DFT results

K₅PtAuO₂ in P4/mmm, neutral interstitial H (Hᵢ), 36-atom cell, from the pure elements; HSE06 hybrid DFT (remark: doubtful: it includes the strain energy of another functional's geometry); defect formation enthalpy ΔH_f: 0.48 eV
Y₂Si in Pnma; r2SCAN meta-GGA; ρ_calc: 4.46 g/cm³; ΔE vs. competing phases: 55 meV atom⁻¹; cohesive energy E_c: 4.94 eV/atom; density of states at the Fermi level: 0.37 per eV per atom
HfZr₃In₂C₂ in P3m1; r2SCAN meta-GGA; shear modulus μ: 92.2 GPa; modulus of elasticity in tension: 223 GPa; Poisson ratio: 0.21; ρ_calc: 8.05 g/cm³; modulus of hydrostatic compression: 129 GPa; universal anisotropy factor A_U: 0.06
tetrapalladium sulfide (Pd₄S) in P4̄2₁c; HSE03; calculated band-gap energy: 0.00 eV
Ru₃Pt in Pm3̄m; r²SCAN+SOC; DOS within ~0.2 eV of E_F: 0.987 states/eV per atom
CuAs₂ in P2₁/c; r2SCAN meta-GGA; bulk modulus B_0: 76 GPa
K2SeBr2F4 in I4/mmm; r²SCAN shifted to the HSE06 gap; refractive index perpendicular to the c axis at 589 nm: 1.73; index of refraction for c-polarized light (589 nm): 3.42
Ga3Al5N7As in Cm, Mg substituting for Ga (site 1 of 3), 1 in 6; r2SCAN meta-GGA; DOS within ~0.4 eV of E_F: 0.023 states/eV per atom
Sr4RhAu in P4/mmm, 1 + 1 superlattice; MS-B86bl; DOS within ~0.4 eV of E_F: 0.408 states/eV per atom
HfTiRu2 in Fm-3m, spin-orbit: if heavy; the bands' velocities (r²SCAN, with PBEsol's spin-orbit correction); ħω_p (r2SCAN, incl. any SOC correction): 3.08 eV
Ag₂Te₂S in C2/m; N12; volume: 26.7 Å³ per atom
Sr₂PtInO₆ in P2₁/c; r2SCAN meta-GGA; ratio of bulk modulus to shear modulus: 2.70; speed of longitudinal sound waves: 5.63 km s⁻¹; sound velocity v_T (shear mode): 2.80 km s⁻¹; average speed of sound: 3.14 km s⁻¹; Debye temperature T_D: 396 K; glass limit of κ_lat: 1.1 W m-1 K-1
Ta₂CoAs in P2₁/m; r2SCAN meta-GGA; calculated band-gap energy: 0.00 eV
Hf₃GaN₂ in Immm; DFT (PBEsol) (remark: without LO-TO splitting); maximum zone-center phonon frequency (no LO-TO splitting): 511 1/cm
Ca2MgPt4Si3 in P-4m2; r2SCAN meta-GGA; average Bader volume per Ca atom: 13.1 Å^3; average Bader volume per Mg atom: 5.6 Å^3; average Bader volume per Pt atom: 26.6 Å^3; average Bader volume per Si atom: 13.8 Å^3
Cmcm CrB(111) on F-43m ZnS(110); r²SCAN+rVV10; minimum interfacial distance: 1.87 angstrom; interfacial dipole: 0.82 eV
Sr2MnMoO6 in P1; r²SCAN+U shifted to the HSE06 gap; calculated offset of the absorption onset above the band gap: 0.54 eV; direct absorption onset at α = 10 μm⁻¹: 1.56 eV; direct optical absorption coefficient α at λ = 589 nm: 23 per μm; η_max of an ideal 0.5 μm thick solar cell (direct transitions only): 18.8 %
Al(SeH)Se in Pma2; r²SCAN+rVV10; magnitude of the H quadrupole coupling constant: 0.083 MHz; H NQR frequency ν_NQR (highest line): 0.063 MHz
In₂GeS₄ in C2/m; r2SCAN meta-GGA (remark: has imaginary modes; without LO-TO splitting); maximum zone-center phonon frequency (no LO-TO splitting): 306 1/cm
V(110)/NaTaO₃(120); r²SCAN+rVV10; vertical distance across the interface: 1.09 angstrom
potassium neodymium tetraphosphate (KNdP₄O₁₂) in P2₁; r2SCAN meta-GGA; 11 component of the elastic stiffness tensor in Voigt notation: 88.0 GPa; 12 component of the elastic stiffness tensor in Voigt notation: 16.7 GPa; 13 component of the elastic stiffness tensor in Voigt notation: 36.0 GPa; 22 component of the elastic stiffness tensor in Voigt notation: 92.7 GPa; 23 component of the elastic stiffness tensor in Voigt notation: 29.0 GPa; 33 component of the elastic stiffness tensor in Voigt notation: 100 GPa
Ba₁₂Au₆Al in Im3̄; r2SCAN meta-GGA; formation energy from the elements: -0.50 eV/atom
Ta₄NbRh in Cmmm; r2SCAN meta-GGA; 44 component of the elastic stiffness tensor in Voigt notation: 86.4 GPa; 55 component of the elastic stiffness tensor in Voigt notation: 103 GPa; 66 component of the elastic stiffness tensor in Voigt notation: 91.4 GPa
BaMgZn₂Al₂ in P3̄m1; r2SCAN meta-GGA; formation energy from the elements: -0.21 eV/atom